Simulation summary

crystal	symmetry	system	functional	calculated energy band gap [eV]	measured
t-hafnium dioxide	-	+1.6% uniaxial strain along [110], other dimensions held	HSE12	6.74	unstrained HfO2 (amorphous): band gap = 5.7 eV (electron energy loss spectroscopy)
Gd(NO3)(OH)2	P21	-	HSE	5.57	-
K3CdZn2F9	P-3m1	-	HSE	5.81	-
thallium titanium sulfide Tl4Ti3S14	C2/c	-	an optimally tuned hybrid with r2SCAN's spin-orbit coupling	2.13	-